DFT results

Within GGA-PBE, triclinic In₂Mg₂Te₅ (P1) is found to have a magnetic moment of 0.00 μB per atom.

Ar4CsKTe (R3m) was studied in r2SCAN meta-GGA, where its magnetic moment equals 0.00 μB per atom.

Within r²SCAN+rVV10, monoclinic CrAlTlF₇ (Pc) is found to have a magnetic moment of 0.00 μB per atom.

tetragonal ThMg₂SiN₄ (I4̄2m) was studied in r2SCAN meta-GGA, where its magnetic moment equals 0.00 μB per atom.

Within r2SCAN meta-GGA, cubic Sn₂IrRhTa₂ (F4̄3m) is found to have a magnetic moment of 0.00 μB per atom.

Within r²SCAN+rVV10, tetragonal NaRbSO₄ (I4̄) is found to have a magnetic moment of 0.00 μB per atom.

Within HSE06 hybrid DFT, cubic AgLiS (F4̄3m) is found to have a magnetic moment of 0.00 μB per atom.

Within r2SCAN meta-GGA, tetragonal ThHoSbO₂ (P4/mmm) (remark: 4f moments left out) is found to have a magnetic moment of 0.00 μB per atom.

Within r²SCAN+U, triclinic MnH₂P₂O₇ (P1) is found to have a magnetic moment of 0.00 μB per atom.

Within r2SCAN meta-GGA, trigonal SnRb₂F₆ (P3̄m1) is found to have a magnetic moment of 0.00 μB per atom.

Within r2SCAN meta-GGA, rhombohedral LiN (R3̄m) is found to have a magnetic moment of 0.00 μB per atom.

monoclinic Cd₂Sr₃As₄ (C2/m) was studied in r²SCAN+rVV10, where its magnetic moment equals 0.00 μB per atom.

tetragonal Ni₆NbTe₂ (I4mm) was studied in r2SCAN meta-GGA, where its magnetic moment equals 0.00 μB per atom.

Within HSE06+D3, trigonal ScAgP₂S₆ (P3̄1c) is found to have a magnetic moment of 0.00 μB per atom.

rhombohedral NiPbTeO₆ (R3) was studied in r²SCAN+U, where its magnetic moment equals 0.00 μB per atom.

hexagonal Ga₂AuMg₆ (P6̄2m) was studied in GGA-PBEsol, where its magnetic moment equals 0.00 μB per atom.